Simulation summary

Sr$_2$RhF$_7$ (P2$_1$/c, #14) was studied in r²SCAN, where its elastic constant (C44) equals 30.2 GPa, its elastic constant (C55) equals 40.1 GPa, its elastic constant (C66) equals 25.3 GPa, its elastic constant (C15) equals 6.3 GPa, its elastic constant (C25) equals 3.8 GPa and its elastic constant (C35) equals -4.0 GPa. Within r²SCAN, Bi6IrO12 (R-3) is found to have an elastic constant (C15) of -6.0 GPa. K2AuAs (Cmcm) was studied in r²SCAN+rVV10, where its elastic constant (C11) equals 53.0 GPa, its elastic constant (C12) equals 14.3 GPa, its elastic constant (C13) equals 6.7 GPa, its elastic constant (C22) equals 55.5 GPa, its elastic constant (C23) equals 26.0 GPa and its elastic constant (C33) equals 37.4 GPa. Within r²SCAN, ScMg5 (P4/mmm) is found to have an elastic constant (C11) of 69.3 GPa, an elastic constant (C12) of 19.6 GPa, an elastic constant (C13) of 42.6 GPa, an elastic constant (C33) of 37.0 GPa, an elastic constant (C44) of 52.2 GPa and an elastic constant (C66) of 36.4 GPa. Within r²SCAN, ScRuSbO$_6$ (P4$_2$nm, #102) is found to have an elastic constant (C11) of 270 GPa, an elastic constant (C12) of 187 GPa, an elastic constant (C13) of 162 GPa, an elastic constant (C33) of 416 GPa, an elastic constant (C44) of 105 GPa and an elastic constant (C66) of 210 GPa. Within r²SCAN, K$_2$HAsO$_4$·6H$_2$O (Cc, #9) is found to have an elastic constant (C11) of 39.1 GPa, an elastic constant (C12) of 20.1 GPa, an elastic constant (C13) of 18.0 GPa, an elastic constant (C22) of 32.6 GPa, an elastic constant (C23) of 18.0 GPa and an elastic constant (C33) of 38.7 GPa. Within r²SCAN, MgCo6As2P2 (Amm2) is found to have an elastic constant (C11) of 275 GPa, an elastic constant (C12) of 128 GPa, an elastic constant (C13) of 113 GPa, an elastic constant (C22) of 318 GPa, an elastic constant (C23) of 116 GPa and an elastic constant (C33) of 304 GPa. PtP$_2$O$_7$ (P$\bar{1}$, #2) was studied in r²SCAN, where its elastic constant (C45) equals -39.9 GPa, its elastic constant (C46) equals -11.1 GPa and its elastic constant (C56) equals 9.2 GPa. Within r²SCAN+rVV10, Sb$_2$AsSe (Cm, #8) is found to have an elastic constant (C46) of -3.2 GPa. CuSeO4 (P-1) was studied in r²SCAN, where its elastic constant (C45) equals 6.9 GPa, its elastic constant (C46) equals -10.6 GPa and its elastic constant (C56) equals -12.2 GPa. 1T-SnSeS was studied in r²SCAN+rVV10, where its elastic constant (C11) equals 122 GPa, its elastic constant (C12) equals 33.4 GPa, its elastic constant (C13) equals 12.1 GPa, its elastic constant (C33) equals 28.3 GPa, its elastic constant (C44) equals 9.2 GPa and its elastic constant (C14) equals -0.9 GPa. Within r²SCAN, ZnSiTeO$_6$ (P$\bar{3}$1c, #163) is found to have an elastic constant (C11) of 380 GPa, an elastic constant (C12) of 163 GPa, an elastic constant (C13) of 73.3 GPa, an elastic constant (C33) of 207 GPa, an elastic constant (C44) of 48.0 GPa and an elastic constant (C15) of -11.2 GPa. Within r²SCAN+rVV10, Y$_5$In$_2$Te$_2$ (Cmce, #64) is found to have an elastic constant (C11) of 118 GPa, an elastic constant (C12) of 40.0 GPa, an elastic constant (C13) of 42.6 GPa, an elastic constant (C22) of 115 GPa, an elastic constant (C23) of 34.5 GPa and an elastic constant (C33) of 110 GPa. MnAu$_7$ (Fm$\bar{3}$m, #225) was studied in r²SCAN, where its elastic constant (C11) equals 158 GPa, its elastic constant (C12) equals 137 GPa and its elastic constant (C44) equals 25.3 GPa. CeFe2Al10 (Cmcm) was studied in r²SCAN, where its elastic constant (C11) equals 205 GPa, its elastic constant (C12) equals 42.0 GPa, its elastic constant (C13) equals 33.7 GPa, its elastic constant (C22) equals 236 GPa, its elastic constant (C23) equals 38.7 GPa and its elastic constant (C33) equals 195 GPa. Within r²SCAN, BaSnV$_2$O$_8$ (P$\bar{3}$, #147) is found to have an elastic constant (C15) of -0.9 GPa. Nb$_2$Mn$_3$Si (P6$_3$/mmc, #194) was studied in r²SCAN, where its elastic constant (C11) equals 333 GPa, its elastic constant (C12) equals 94.6 GPa, its elastic constant (C13) equals 104 GPa, its elastic constant (C33) equals 348 GPa and its elastic constant (C44) equals 104 GPa. Mn$_2$FeV$_3$(PO$_4$)$_6$ (P1, #1) was studied in r²SCAN+U, where its elastic constant (C11) equals 208 GPa, its elastic constant (C12) equals 110 GPa, its elastic constant (C13) equals 104 GPa, its elastic constant (C22) equals 222 GPa, its elastic constant (C23) equals 110 GPa and its elastic constant (C33) equals 231 GPa. Within r²SCAN, Pd$_2$PtAs (Cmcm, #63) is found to have an elastic constant (C44) of 25.2 GPa, an elastic constant (C55) of 41.4 GPa and an elastic constant (C66) of 28.2 GPa. Within r²SCAN, CuTi$_2$Se$_4$ (Fd$\bar{3}$m, #227) is found to have an elastic constant (C11) of 117 GPa, an elastic constant (C12) of 64.7 GPa and an elastic constant (C44) of 36.0 GPa. ScRh$_4$Si$_2$ (Pnma, #62) was studied in r²SCAN, where its elastic constant (C11) equals 311 GPa, its elastic constant (C12) equals 164 GPa, its elastic constant (C13) equals 179 GPa, its elastic constant (C22) equals 327 GPa, its elastic constant (C23) equals 166 GPa and its elastic constant (C33) equals 298 GPa. Within r²SCAN, Sc5PSe5 (C2/m) is found to have an elastic constant (C44) of 40.0 GPa, an elastic constant (C55) of 61.5 GPa, an elastic constant (C66) of 41.3 GPa, an elastic constant (C15) of -15.4 GPa, an elastic constant (C25) of 2.1 GPa and an elastic constant (C35) of 14.3 GPa. Within r²SCAN, Pd$_2$Au$_2$Zn$_3$ (C2/m, #12) is found to have an elastic constant (C46) of -8.7 GPa. Within r²SCAN+U, SrFe4O8 (P-1) is found to have an elastic constant (C45) of -2.6 GPa, an elastic constant (C46) of -0.6 GPa and an elastic constant (C56) of -3.2 GPa. Sr2Zn2Si (C2/m) was studied in r²SCAN, where its elastic constant (C46) equals -1.6 GPa. Within r²SCAN, InGa (Pmmn, #59) (remark: elastically unstable) is found to have an elastic constant (C11) of 70.0 GPa, an elastic constant (C12) of 37.8 GPa, an elastic constant (C13) of 40.2 GPa, an elastic constant (C22) of 57.6 GPa, an elastic constant (C23) of 41.0 GPa and an elastic constant (C33) of 49.5 GPa. Within r²SCAN, V$_6$GeSi (Pm$\bar{3}$, #200) is found to have an elastic constant (C11) of 338 GPa, an elastic constant (C12) of 133 GPa and an elastic constant (C44) of 74.1 GPa. Within r²SCAN, ZrNi$_2$B$_2$ (I4/mmm, #139) is found to have an elastic constant (C11) of 387 GPa, an elastic constant (C12) of 180 GPa, an elastic constant (C13) of 161 GPa, an elastic constant (C33) of 428 GPa, an elastic constant (C44) of 177 GPa and an elastic constant (C66) of 194 GPa. Y$_2$Co$_2$Al (C2/c, #15) was studied in r²SCAN, where its elastic constant (C46) equals -0.8 GPa. Ti$_3$Si (I$\bar{4}$, #82) was studied in r²SCAN, where its elastic constant (C16) equals 12.4 GPa. Within r²SCAN, Sm2Co5Ga2 (R-3m) is found to have an elastic constant (C11) of 183 GPa, an elastic constant (C12) of 86.2 GPa, an elastic constant (C13) of 74.6 GPa, an elastic constant (C33) of 206 GPa, an elastic constant (C44) of 50.2 GPa and an elastic constant (C14) of 12.1 GPa. ScCu$_4$Ag (F$\bar{4}$3m, #216) was studied in r²SCAN, where its elastic constant (C11) equals 195 GPa, its elastic constant (C12) equals 100 GPa and its elastic constant (C44) equals 54.4 GPa.